First-principles data

According to r²SCAN, Ti₉N (No. 166) has a theoretical density of 4.66 g/cm^3, an E_compound − E_competing phases of 46 meV atom⁻¹, an atomization energy per atom of 5.09 eV per atom and a DOS at the Fermi level of 0.98 per eV per atom.
At the r²SCAN level, Sr₂RuNbO₆ (No. 87) shows a volume-normalized absorption cross section of a small nanosphere in water (400–700 nm) of 11 μm²/μm³ and a volume-normalized absorption cross section of a small nanosphere in water (700–1350 nm) of 0.84 μm²/μm³.
According to r²SCAN, Cu₂Ga (No. 189) has a 450 nm reflectance of 61 %, a 550 nm reflectance of 54 %, a 633 nm reflectance of 60 % and a 650 nm reflectance of 62 %.
According to r2SCAN+rVV10 with HSE06 band edges, tetragonal GeO₂(100)/PrOI(001) (remark: 4f levels left out) has a valence band lineup (GeO₂ measured from PrOI) of -2.67 eV and a conduction band lineup (GeO₂ measured from PrOI) of -3.25 eV.